Computed values

Hf2Ga (space group P63/mmc, No. 194); DFT-r2SCAN; wavelength of the reflectance dip 570 nm; reflectivity at the bottom of the spectral dip 46 %
BaAuGa3 (space group Cmcm, No. 63); DFT-r2SCAN; wavelength of the reflectance dip 490 nm; reflectivity at the bottom of the spectral dip 50 %
ordered Mg0.5Zn0.5Au (space group Fm-3m, No. 225); DFT-r2SCAN; wavelength of the reflectance dip 650 nm; reflectivity at the bottom of the spectral dip 71 %